With WC, we obtain for Mn4CoAl5 (P4/mmm) (+1% biaxial strain in the (001) plane, other dimensions held) a magnetic moment of 0.95 μB/atom.
With r2SCAN+rVV10, we obtain for the (010) surface of BaYCuSe3 (Cmcm) (ending in half a plane of Ba over half a plane of Ba and 2 Se) a surface formation energy of 0.74 J m-2.
With r2SCAN, we obtain for a (100)-oriented double perovskite Ba2ZnWO6 surface (top layer O, then 2 Ba, from the bulk band edges) a VBM depth below vacuum of 4.09 eV.
With r2SCAN, we obtain for BaFeZnGa2 (P4/mmm) a DOS at EF of 0.14 per eV per atom.